{"compound": "Pd1 Ru1", "space_group": "P3̄m1", "method": "MS-PBEl", "computed E_gap [eV]": 0.00}
{"compound": "Cs2RbScBi2", "space_group": "Ibam", "method": "r2SCAN+rVV10 shifted to the HSE06 gap", "computed E_onset − E_g [eV]": 0.31, "direct optical absorption onset E_onset at 10 μm⁻¹ [eV]": 1.97, "direct absorption coefficient at 589 nm [per μm]": 21, "ideal solar cell efficiency for a 0.5 μm thick absorber with direct absorption only [%]": 23.6}